At the GGA-PBEsol level, rhombohedral ZrMnO₃ (R3̄) shows a net magnetization of 0.0 Bohr magnetons per atom. At the SevenNet-l3i5 (machine-learned potential) level, cubic Cs₃SO₄H (P4̄3m) shows an atomic volume of 24 Å^3/atom. According to r²SCAN, NiMn2Te4 (C2/m) has a Ni local moment of -0.98 μB and a Mn local moment of 3.99 μB. At the LDA level, trigonal Mg₂SrH₆ (P3̄1m) ((112̄0) biaxial strain, ε = -0.75%) shows a lowest zone-center optical phonon frequency (negative if imaginary) of -55.83 1/cm. At the r²SCAN level, rhombohedral Au₄IrRh₃La₈ (R3̄m) shows a dNN(La–Ir) of 2.89 angstrom, a dNN(La–Rh) of 2.90 angstrom and a dNN(La–Au) of 3.16 angstrom. At the HSE12 level, Hf on the Sc site in tetragonal Ir₃RuSc₄ (I4/mmm) (sublattice concentration 1/16) shows a DOS within ~0.4 eV of EF of 0.185 states/eV per atom. According to r²SCAN, barium tetragermanate-type BaSi₄O₉ (P321) (absolute temperature 300 K) has an a-axis phonon thermal conductivity κph of 3.5 W/m-K, a LTC along the b-axis of 3.5 W/m-K and a lattice part of the thermal conductivity along c of 12 W/m-K. At the HSE level, P on the N site complexed with Al on the Ga site in wurtzite GaN shows an E_bind for Fermi energy at the valence band edge (positive = bound) of -0.20 eV, an E_bind for Fermi energy at mid-gap (positive = bound) of -0.23 eV, an E_bind for Fermi energy at the conduction band edge (positive = bound) of -0.23 eV and an E_bind for neutral defects (positive = bound) of -0.23 eV. According to r2SCAN+rVV10 shifted to the HSE06 gap, monoclinic BiBrCl₂ (Cm) has a n (λ = 589 nm, E at 39° to c) of 2.17, a refractive index nb at 589 nm of 2.23 and a principal refractive index at 589 nm (18° from a) of 2.27. According to r2SCAN+rVV10, amorphous Hf₃₄.₇Al₃.₉O₃₃.₈N₂₇.₆ (remark: a learned potential made the glass; this method failed its lab check; its conductivities tend to be low) has a κAF at 600 K of 0.938 W/m-K. At the r²SCAN level, orthorhombic TaTi₂B₄ (Immm) shows an average imaginary part of the interband relative permittivity (800–2500 nm) of 28. At the r²SCAN level, tetragonal BiIn₃Au₄Sr₂ (P4̄m2) shows a mean atoms-in-molecules (AIM) basin volume for Sr of 21.0 Å³, a mean atoms-in-molecules (AIM) basin volume for Au of 29.7 Å³, a mean atoms-in-molecules (AIM) basin volume for In of 22.8 Å³ and a mean atoms-in-molecules (AIM) basin volume for Bi of 29.8 Å³. At the r2SCAN+rVV10 level, the 1T-TaS₂/1L PbI₂ junction shows an unrelaxed work of adhesion of 0.204 J m-2, a vertical separation dz at the interface of 3.46 angstrom and a contact work function of 5.20 eV. According to r2SCAN shifted to the HSE06 gap, tetragonal AmCuBa₂O₆ (I4/mmm) has a long-wavelength refractive index of 2.60, a high-frequency dielectric constant of 6.76, a 589 nm refractive index of 2.74, a Δn (long-wavelength limit) of 0.365, a double refraction for 589 nm light of 0.891 and a photon energy at which the direct absorption coefficient reaches 1 μm⁻¹ of 1.97 eV. According to r2SCAN+rVV10, monoclinic CrSbS₄ (C2/m) has an atomic volume of 21 Å^3/atom. According to the study of doping limits (r2SCAN, against HSE06's band edges), tetragonal SnZnMgO₄ (P4₁22) has an EF − EV at the p-type doping limit of 1.62 eV and an n-type doping limit below the CBM of -0.27 eV. At the r²SCAN level, Ca2Pt2Cu (Immm) shows an EFG tensor eigenvalue Vzz for Ca of -2.62 ×10²¹ V/m², an asymmetry parameter of the electric field gradient at Ca of 0.88, a Ca quadrupolar coupling constant CQ (absolute value) of 2.59 MHz, a highest ν_NQR(Ca) of 0.508 MHz, an EFG tensor eigenvalue Vzz for Cu of 5.72 ×10²¹ V/m² and an asymmetry parameter of the electric field gradient at Cu of 0.56. According to r2SCAN+rVV10, Sr6Se5 (C2/m) has a bulk modulus K of 39 GPa. At the PET-OMAD-S (machine-learned potential) level, tetragonal ZrZnCu₂Se₄ (I4̄) shows a lowest zone-center optical phonon frequency (negative if imaginary) of 56.81 1/cm. At the r²SCAN level, tetragonal BiGa₃ (P4mm) shows an average Bader charge of Ga of -0.01 e and an average Bader charge of Bi of 0.04 e. According to r2SCAN-L, rhombohedral Au₄PdY (R3m) has a formation energy from the elements of -0.5 eV atom⁻¹. According to r²SCAN, Sc4Pd2AgGa (R-3m) has a Sc 3d projected DOS at the Fermi level (states/eV per Sc atom) of 0.72, a Pd 4d projected DOS at the Fermi level (states/eV per Pd atom) of 0.19, an Ag 4d projected DOS at the Fermi level (states/eV per Ag atom) of 0.052, a Ga 4s projected DOS at the Fermi level (states/eV per Ga atom) of 0.030 and a Ga 4p projected DOS at the Fermi level (states/eV per Ga atom) of 0.30. According to r2SCAN+rVV10 with HSE06 band edges, trigonal Sr₂BaAs₂ (P3̄m1) has a p-type pinning energy E_pin(p) − E_VBM of 0.59 eV. According to HSE06, with r2SCAN's spin-orbit correction, hexagonal Te₂Se (P6₃mc) has a computed absorber band gap in the cell of 0.49 eV.